DFT results

hexagonal BiPd2Te2 in #194, (0001) slab by r2SCAN (remark: on (0001), next to Te) → barrier to splitting adsorbed H2S in r2SCAN 1.21 eV, barrier to splitting gaseous H2S in r2SCAN 1.13 eV, energy of H2S's fragments side by side in r2SCAN 1.08 eV, transition-state energy for splitting H2S in r2SCAN 1.129 eV